We ran r2SCAN on LaPt5Sn2 in Immm and found that its partial DOS of La 5d states at E$_{F}$ per eV and La atom is 0.50, its partial DOS of La 4f states at E$_{F}$ per eV and La atom is 0.087, its partial DOS of Pt 5d states at E$_{F}$ per eV and Pt atom is 0.51, its partial DOS of Sn 5s states at E$_{F}$ per eV and Sn atom is 0.054 and its partial DOS of Sn 5p states at E$_{F}$ per eV and Sn atom is 0.47.

When Ca$_{2}$Ni$_{4}$GeP$_{3}$ in P-4m2 is calculated with r2SCAN, the volume-normalized absorption cross section of a small nanosphere in water (400–700 nm) is 27 μm²/μm³ and the volume-normalized absorption cross section of a small nanosphere in water (700–1350 nm) is 7.4 μm²/μm³.

When Cs2CO3 in P21/c is calculated with r2SCAN, the elastic stiffness constant C$_{46}$ is -4.2 GPa.

When HgZn$_{3}$O$_{4}$ in Pmn2$_{1}$ is calculated with r2SCAN, the ΔE(VB1–VB2) is 0.00 eV.

We ran r2SCAN on Sr$_{3}$Zn$_{6}$Sn$_{5}$ in Pmmn and found that its cell volume per atom is 24.4 Å³/atom.

When Bi$_{5}$FeTi$_{3}$O$_{15}$ in P2$_{1}$ is calculated with r2SCAN+U, the cell volume per atom is 12.8 Å³/atom.

When N on O's site in Pb4ZrTi3O12 in I4mm (site 8d at 0.25 0 0.82, in the growth that favours it most) is calculated with r2SCAN with HSE06 band edges, the ΔH$_{f}$ (E$_{F}$ = E$_{VBM}$ + E$_{g}$/2) is 2.52 eV.

When Mg2PbSiSb4 in I-4 (+1.6% biaxial strain in the (001) plane) is calculated with PET-MAD-S 1.6+D3(BJ) (machine-learned potential), the lowest zone-centre optic mode frequency (negative when imaginary) is 42.23 cm^-1.

We ran HSE06 on Mn on Sc's site in BaAgScSe3 in P21/m and found that its (0/−) acceptor level above the valence band is 0.02 eV and its (0/−) acceptor level below the conduction band is 1.39 eV.

When V$_{6}$W$_{2}$Al in C2/m is calculated with r2SCAN, the Fermi-level DOS including spin-orbit effects is 1.02 per eV per atom and the E$_{coh}$ with spin-orbit coupling is 5.24 eV per atom.

We ran r2SCAN+SOC on holes in CsClO3 in R3m and found that its Seebeck coefficient at 300 K and a carrier concentration of 1e+18 cm⁻³ is 674 uV/K, its Seebeck coefficient at 300 K and a carrier concentration of 1e+19 cm⁻³ is 476 uV/K, its Seebeck coefficient at 300 K and a carrier concentration of 1e+20 cm⁻³ is 282 uV/K and its Seebeck coefficient at 300 K and a carrier concentration of 1e+21 cm⁻³ is 113 uV/K.

When cubic NiP2 in Pa-3 is calculated with r2SCAN, the interband ε$_{2}$ at 0.5 eV is 0.85, the interband ε$_{2}$ at 0.75 eV is 3.3, the interband ε$_{2}$ at 1 eV is 9.3, the interband ε$_{2}$ at 1.25 eV is 14, the interband ε$_{2}$ at 1.5 eV is 22 and the interband ε$_{2}$ at 2 eV is 29.

When LaP(100) (Fm-3m) on a PbTiO$_{3}$(210) (P4mm) substrate is calculated with r2SCAN+rVV10 with HSE06 band edges, the barrier height for holes going from LaP to PbTiO$_{3}$ is 2.20 eV and the barrier height for electrons going from PbTiO$_{3}$ to LaP is -0.59 eV.

We ran r2SCAN on Ca3PtIn3Ge2 in P-62m and found that its color coordinate L* is 80, its CIE a* is -4, its yellowness (b*) is 1 and its C* (CIELAB color) is 5.

We ran r2SCAN+rVV10 on NaAg2SbCl8 in P-1 and found that its E$_{f}$ is -1.00 eV per atom.

We ran r2SCAN+rVV10 on a-Zn-In-O (cation ratio Zn:In = 74:26) (remark: a learned potential made the glass) and found that its average In Born effective charge Z* is 3.17 e, its average O Born effective charge Z* is -2.11 e and its average Zn Born effective charge Z* is 2.10 e.

When Bi$_{3}$PS$_{3}$(1 0 -1) in P2$_{1}$/m (S-terminated, with S and Bi beneath, from the bulk band edges) is calculated with r2SCAN+rVV10, the conduction band minimum below the vacuum level is 4.91 eV.

We ran r2SCAN+rVV10 on Ba$_{2}$ZnSnN in P2$_{1}$/m and found that its Sn 5p PDOS per atom integrated over occupied states is 3.8, its centroid of the occupied Sn 5p PDOS (E$_{F}$ = 0) is -1.09 eV, its N 2p PDOS per atom integrated over occupied states is 4.7 and its centroid of the occupied N 2p PDOS (E$_{F}$ = 0) is -1.65 eV.

We ran PBEsol on TaW$_{2}$Mo$_{3}$ in I4/mmm and found that its electronic density of states near the Fermi level (within about 0.4 eV) is 0.466 states/eV per atom, its shear modulus (VRH average) is 131.5 GPa, its aggregate Young's modulus Y (VRH) is 341.6 GPa, its C11 is 452.7 GPa, its C12 is 227.2 GPa and its C13 is 174.0 GPa.

We ran r2SCAN on TcO2 in P21/c and found that its valence-band separation E$_{v1}$ − E$_{v2}$ within the VBM spin channel is 0.00 eV.

When a random alloy of CdSn0.5Si0.5As2 in I-42d is calculated with r2SCAN+rVV10, the mixing energy per atom (ΔE$_{mix}$) is 9.9 meV atom⁻¹, the interaction parameter Ω is 0.159 eV per shared site, the density is 5.41 g/cm^3 and the volume expansion relative to Vegard's rule is -0.1 %.

We ran r2SCAN on Y2PdAl6 in P-3m1 and found that its reflectance at a wavelength of 450 nm is 56 %, its reflectance at a wavelength of 550 nm is 56 %, its reflectance at a wavelength of 633 nm is 56 % and its reflectance at a wavelength of 650 nm is 57 %.

When Ba5Ag2P in C2/c is calculated with r2SCAN, the E$_{f}$ is -0.47 eV per atom.

We ran PBEsol on L10 CoNi in P4/mmm (starting from the P4/mmm structure) and found that its a-axis lattice constant is 2.422 angstrom, its lattice parameter c is 3.535 angstrom, its density is 9.418 g/cm^3, its nearest-neighbor distance averaged over all atoms is 2.422 angstrom and its min. NN distance for Ni is 2.422 angstrom.

We ran HSE06+SOC on electron carriers in LaSnF$_{7}$ in P2$_{1}$/c and found that its Seebeck coefficient at 600 K and a carrier concentration of 1e+18 cm⁻³ is -563 uV/K, its Seebeck coefficient at 600 K and a carrier concentration of 1e+19 cm⁻³ is -366 uV/K and its Seebeck coefficient at 600 K and a carrier concentration of 1e+20 cm⁻³ is -180 uV/K.

When LaCu$_{2}$Ga$_{2}$ in I4/mmm is calculated with r2SCAN, the electronic density of states near the Fermi level (within about 0.2 eV) is 0.548 states/eV per atom.

We ran r2SCAN+rVV10 on AgCl$_{4}$F in C2/c and found that its Cl–Cl nearest-neighbor distance is 2.06 angstrom, its minimum Cl–F interatomic distance is 2.29 angstrom and its minimum Ag–F interatomic distance is 2.30 angstrom.

When HgBe$_{4}$S$_{5}$ in I-4 is calculated with r2SCAN+rVV10, the calculated direct gap E$_{g}$^dir is 3.61 eV.

We ran r2SCAN+U on ZnMnF$_{4}$ in C2/c and found that its elastic stiffness constant C$_{11}$ is 149 GPa, its elastic stiffness constant C$_{12}$ is 17.3 GPa, its elastic stiffness constant C$_{13}$ is 65.9 GPa, its elastic stiffness constant C$_{22}$ is 96.9 GPa, its elastic stiffness constant C$_{23}$ is 38.9 GPa and its elastic stiffness constant C$_{33}$ is 150 GPa.

We ran r2SCAN on Mn$_{7}$ZnN$_{2}$ in P4/mmm and found that its density of states at the Fermi energy is 0.24 per eV per atom.

When YbGa$_{6}$ in P4/nbm is calculated with r2SCAN, the resistivity–mean free path product along the worst axis is 35.9 ×10⁻¹⁶ Ω m².

When Ni$_{3}$Pt in I4/mmm is calculated with r2SCAN, the elastic stiffness constant C$_{11}$ is 307 GPa, the elastic stiffness constant C$_{12}$ is 187 GPa, the elastic stiffness constant C$_{13}$ is 178 GPa, the elastic stiffness constant C$_{33}$ is 310 GPa, the elastic stiffness constant C$_{44}$ is 126 GPa and the elastic stiffness constant C$_{66}$ is 108 GPa.